| Compound | Space group | Functional | Result |
|---|---|---|---|
| FePd15Bi4 | P4/mmm, #123 | r²SCAN | resistivity times mean free path along worst axis 36.2 ×10⁻¹⁶ Ω m²; spin polarisation of current 6 % |
| Ca3Ag2 | P4/mbm, #127 | r²SCAN | resistivity times mean free path along worst axis 17.5 ×10⁻¹⁶ Ω m² |
| Zr2Cu3 | P4/nmm, #129 | r²SCAN | resistivity times mean free path along worst axis 44.5 ×10⁻¹⁶ Ω m² |
| Sc3MnSi3 | C2/m, #12 | r²SCAN | resistivity times mean free path along worst axis 56.6 ×10⁻¹⁶ Ω m² |
| Mg10Ag3Au3 | P-62m, #189 | r²SCAN | resistivity times mean free path along worst axis 18.7 ×10⁻¹⁶ Ω m² |
| BaMg4Ag | Pmma, #51 | r²SCAN | resistivity times mean free path along worst axis 33.5 ×10⁻¹⁶ Ω m² |
| Y3Pt2 | P4/mbm, #127 | r²SCAN | resistivity times mean free path along worst axis 42.8 ×10⁻¹⁶ Ω m² |
| La3GaSi2 | Pnma, #62 | r²SCAN | resistivity times mean free path along worst axis 106 ×10⁻¹⁶ Ω m² |